compound, space group, functional, result
ZnGa7, Fm-3m, DFT (PBEsol), conventional cell volume 551.7 Å³; number of formula units Z 4
K3GdF6, P21/c, r2SCAN meta-GGA, conventional cell volume 377.6 Å³; number of atoms in the cell 20
Ag3Mo2O8, P-1, r2SCAN meta-GGA, conventional cell volume 173.3 Å³; number of atoms in the cell 13
U3BiN, Pm-3m, r²SCAN+rVV10, conventional cell volume 113.7 Å³; number of formula units Z 1